{"compound": "infinite-layer CaFeO₂", "space_group": "P4/mmm, #123", "method": "SCAN", "remark": "doubtful", "conventional cell volume [Å³]": 47.50, "number of formula units Z": 1}
{"compound": "SnSTe", "space_group": "Cm, #8", "method": "r²SCAN+rVV10", "unit cell volume (Z = 8) [Å³]": 708.7, "volume per atom [Å³]": 29.53}
{"compound": "SnSi₃O₈", "space_group": "C2, #5", "method": "rigid-ion Morse (force field)", "cell volume [Å³]": 354.5, "number of formula units Z": 2}
{"compound": "Sn₂Ge₃Se₆", "space_group": "C2, #5", "method": "r²SCAN", "conventional cell volume (22 atoms) [Å³]": 560.9}
{"compound": "Ta4Ag7PdCu4", "space_group": "I4mm", "method": "EAM (force field)", "remark": "doubtful: it relaxed to a cell whose proportions differ from the given one's by over 8%", "conventional cell volume [Å³]": 513.5, "number of atoms in the cell": 32}
{"compound": "KLaTi2O6", "space_group": "Amm2", "method": "GGA-PBEsol", "cell volume V (20 atoms) [Å³]": 236.4, "volume per atom [Å³]": 11.82}
{"compound": "TlCu₃S₃", "space_group": "Pm3̄n, #223", "method": "r²SCAN", "unit cell volume [Å³]": 267.3, "number of formula units Z": 2}
{"compound": "Cu₂InBSe₄", "space_group": "I4̄, #82", "method": "r²SCAN", "unit-cell volume [Å³]": 329.4, "number of formula units Z": 2}
{"compound": "B2 LuIr", "space_group": "Pm3̄m, #221", "method": "r²SCAN", "volume of the unit cell (Z = 1) [Å³]": 37.10}
{"compound": "HfTaCN", "space_group": "P4/mmm", "method": "GGA-PBE", "unit cell volume (Z = 1) [Å³]": 45.44, "volume per atom [Å³]": 11.36}
{"compound": "Ni3Si", "space_group": "Pm-3m", "method": "optB88-vdW", "conventional cell volume (Z = 1) [Å³]": 43.17, "volume per atom [Å³]": 10.79}
{"compound": "Bi2Mg9Te6", "space_group": "C2", "method": "rev-vdW-DF2", "unit cell volume (Z = 2) [Å³]": 1164}